BLYP predicts that Hg$_2$CdTe$_3$ in P-3m1 has a unit cell volume of 182.5 Å³ and a number of formula units Z of 1.

r²SCAN predicts that NbVZrSb in I4/mmm has a unit cell volume of 300.8 Å³ and a number of atoms in the cell of 16.